{"formula": "EuTl2", "sg": "P6_3/mmc", "xc": "DFT (r2SCAN)", "plasma frequency [eV]": 1.98, "v_F,rms [×10⁵ m/s]": 4.64, "figure of merit ρ_0λ [×10⁻¹⁶ Ω m²]": 63.5, "smallest principal plasma frequency [eV]": 1.60, "largest principal plasma frequency [eV]": 2.14, "ρ × λ (best axis) [×10⁻¹⁶ Ω m²]": 56.9}
{"formula": "Ce3ReN6", "sg": "Cmc2_1", "xc": "DFT (r2SCAN)", "plasma frequency [eV]": 0.27, "v_F,rms [×10⁵ m/s]": 0.26, "figure of merit ρ_0λ [×10⁻¹⁶ Ω m²]": 198, "smallest principal plasma frequency [eV]": 0.19, "largest principal plasma frequency [eV]": 0.36, "ρ × λ (best axis) [×10⁻¹⁶ Ω m²]": 107}